Calculated properties

r²SCAN predicts that the (011) surface of K3NaAg4(NO3)4F4 (space group Pm) has a γ<sub>surf</sub> of 0.27 J/m^2.
r²SCAN+U predicts that a (111) slab of orthorhombic BaCuO<sub>2</sub> (space group No. 63) has a γ<sub>surf</sub> of 0.61 J/m^2.
r²SCAN predicts that a (100) slab of cubic Na<sub>3</sub>Nb<sub>4</sub>O<sub>12</sub>Sr (space group No. 204) has a γ<sub>surf</sub> of 1.10 J/m^2.
r²SCAN predicts that a (010) slab of monoclinic NSr<sub>6</sub>Zn<sub>2</sub> (space group No. 14) (outermost layer Sr, subsurface Sr) has a γ<sub>surf</sub> of 0.60 J/m^2.
GGA-PBEsol predicts that a (103) slab of orthorhombic InNi<sub>2</sub>P (space group No. 59) (no spin) has a γ<sub>surf</sub> of 1.23 J/m^2.
r²SCAN+rVV10 gives a (0001) slab of hexagonal MoSeTe (space group No. 187) a γ<sub>surf</sub> of 0.19 J/m^2.
r²SCAN gives the (310) surface of Si7C (space group P-43m) a γ<sub>surf</sub> of 1.27 J/m^2.
r²SCAN+rVV10 gives the (001) surface of Zr3PtC (space group Pnma) a γ<sub>surf</sub> of 2.44 J/m^2.
r²SCAN predicts that a (101) slab of monoclinic N<sub>8</sub>Na<sub>2</sub>Ta<sub>5</sub> (space group No. 13) has a γ<sub>surf</sub> of 1.08 J/m^2.
r²SCAN gives a (311) slab of cubic ReTiW<sub>2</sub> (space group No. 216) a γ<sub>surf</sub> of 3.74 J/m^2.
GGA-PBEsol gives a (11-20) slab of trigonal O<sub>6</sub>Ta<sub>2</sub>V (space group No. 162) (7.7 Å film) a γ<sub>surf</sub> of 1.32 J/m^2.
r²SCAN+rVV10 predicts that a (11-20) slab of hexagonal AgAuS<sub>4</sub>Y<sub>2</sub> (space group No. 187) (outermost layer AgAuS4Y2, subsurface AgAuS4Y2) has a γ<sub>surf</sub> of 0.72 J/m^2.
r²SCAN gives a (110) slab of monoclinic Cu<sub>2</sub>GaS<sub>3</sub> (space group No. 9) a γ<sub>surf</sub> of 0.60 J/m^2.
HISS gives a (010) slab of orthorhombic Hf<sub>2</sub>MoN<sub>2</sub>Ti (space group No. 38) (7.5 Å film) (remark: doubtful: it includes the strain energy of another functional's geometry) a γ<sub>surf</sub> of 2.74 J/m^2.
r²SCAN gives the (010) surface of Ba2P7I (space group P21/m) a γ<sub>surf</sub> of 0.28 J/m^2.
r²SCAN gives the (10-10) surface of Zr5Pb3 (space group P63/mcm) a γ<sub>surf</sub> of 1.37 J/m^2.